Simulation summary

formula	symmetry	functional	result
HfTi₂Ni₂Pd₂As₄	Pm	DFT-r2SCAN	Hf 5d PDOS at E_F (states/eV/Hf atom) 0.19; Ti 3d PDOS at E_F (states/eV/Ti atom) 0.49; Ni 3d PDOS at E_F (states/eV/Ni atom) 0.17; Pd 4d PDOS at E_F (states/eV/Pd atom) 0.073; As 4s PDOS at E_F (states/eV/As atom) 0.005; As 4p PDOS at E_F (states/eV/As atom) 0.068
Nb₂S₃	P2₁/m	DFT-r2SCAN	Nb 4d PDOS at E_F (states/eV/Nb atom) 0.85; S 3p PDOS at E_F (states/eV/S atom) 0.13